{"formula": "BeTlBr3", "sg": "C2/m", "xc": "HSE06", "unit-cell volume [Å³]": 643.3, "number of formula units Z": 4}
{"formula": "TlU2O6", "sg": "Imma", "xc": "r2SCAN+U", "unit cell volume (36 atoms) [Å³]": 707.8}
{"formula": "HfNbGaC", "sg": "P-3m1", "xc": "r2SCAN", "cell volume [Å³]": 122.5, "number of formula units Z": 2, "volume per atom [Å³]": 15.31}
{"formula": "FeO2Br", "sg": "C2/m", "xc": "PBEsol", "conventional cell volume [Å³]": 102.8, "number of formula units Z": 2}
{"formula": "AgTl3Te2", "sg": "P21/c", "xc": "PBEsol", "unit cell volume [Å³]": 711.2, "number of formula units Z": 4}
{"formula": "InTe", "sg": "P63/mmc", "xc": "PBE+D3", "cell volume V (Z = 4) [Å³]": 292.6, "volume per atom [Å³]": 36.58}
{"formula": "ilmenite-type MgGeO3", "sg": "R-3", "xc": "r2SCAN", "volume of the unit cell (hexagonal axes, Z = 6) [Å³]": 291.0, "volume per atom [Å³]": 9.700}
{"formula": "monoclinic NbTe2", "xc": "PBEsol", "cell volume (18 atoms) [Å³]": 451.3}
{"formula": "LiZr4Te8", "sg": "C2/m", "xc": "r2SCAN", "cell volume [Å³]": 792.2, "number of formula units Z": 2, "volume per atom [Å³]": 30.47}
{"formula": "FePtNi", "sg": "Imm2", "xc": "EAM (force field)", "unit cell volume (6 atoms) [Å³]": 71.57}
{"formula": "Y2ZnNi3", "sg": "R-3m", "xc": "MS1", "volume of the conventional unit cell (hexagonal axes, 18 atoms) [Å³]": 285.6}
{"formula": "ellisite (Tl3AsS3)", "xc": "WC", "unit cell volume (hexagonal axes) [Å³]": 534.9, "number of formula units Z": 3}